Q: What does r²SCAN give for MgSeO3·2H2O (P21/c) (at 300 K)?
A: The lattice thermal conductivity at a grain size of 100 nm is 2.2 W/(m·K), the lattice component of thermal diffusivity is 1.1 mm²/s and the isochoric volumetric heat capacity is 2.46 MJ/(m³ K).

Task: estimate the r²SCAN result for CuMgP4O12 (C2/c, No. 15) (at 300 K).
Answer: lattice thermal conductivity at a grain size of 100 nm 1.8 W/(m·K) and isochoric volumetric heat capacity 2.25 MJ/(m³ K)

Q: What does r²SCAN+U give for CuFe2(AsO4)2(OH)2 (P-1, No. 2) (at 300 K)?
A: The lattice thermal conductivity at a grain size of 100 nm is 3.3 W/(m·K) and the isochoric volumetric heat capacity is 2.57 MJ/(m³ K).